Computed values

Compound, Symmetry, System, Method, Result
Pbca PdS2(001) on Cmc21 BaZnF4(010), -, -, r2SCAN+rVV10 with HSE06 band edges, valence offset (film less substrate) 3.83 eV; conduction offset (film less substrate) -2.43 eV
L12 NbRu3, "Pm-3m, No. 221", "Al atom occupying a Nb lattice site, 1 of 8 replaced", r2SCAN meta-GGA, substitution energy 0.55 eV